| formula | symmetry | functional | mean spins with what they induce (Cr) [μB] |
|---|---|---|---|
| CrSnSe3 | R-3 | r2SCAN+rVV10 | 3 |